DFT results

r2SCAN+rVV10 gives trigonal SiO2(01-11) grown on cubic PbS(110) a shortest nearest-neighbor distance across the interface of 2.11 angstrom.